When MgHf₂O₅ (No. 63) is calculated with Boltzmann equation in the hybrid HSE06, the off-diagonal share of the lattice thermal conductivity at 300 K in an HSE06 BTE calculation is 3.45 %, the lattice thermal conductivity anisotropy ratio κ_max/κ_min at 300 K (BTE, HSE06) is 1.38, the lowest directional lattice thermal conductivity at 300 K from the Boltzmann transport equation with HSE06 is 8.86 W/(m·K), the mean relative phonon linewidth at 300 K (HSE06) is 2.5 % and the orientation-averaged phonon thermal conductivity at 300 K calculated with the HSE06 hybrid functional is 10.8 W/(m·K).

When C5H5N9 (P-1) is calculated with r2SCAN+rVV10, the heat of formation is 0.2 eV/atom.

When the (101̄2) surface of In₂Se₃ (No. 164) (terminated by Se over In, from the bulk band edges) is calculated with HSE06, the surface ionization potential is 6.0 eV.

We ran HSE06 on a lithium interstitial defect in non-crystalline Sr₂₀Ti₂₀O₆₀ (remark: this method missed its lab check; a learned potential made the glass; only 2 of 6 sites gave a value) and found that its standard deviation of the vertical 0 → +1 trap level above the valence band edge, taken over sites is 0.37 eV.